Simulation summary

## K3NaS4O10 in Pm
BLYP results
remark: doubtful: it includes the strain energy of another functional's geometry
formation energy per atom: -1.55 eV atom⁻¹

## Ca3Au2Pb3 in P-62m, no. 189
r2SCAN meta-GGA results
width of the hyperbolic region: 0.00 eV
average imaginary part of the interband relative permittivity (800–2500 nm): 35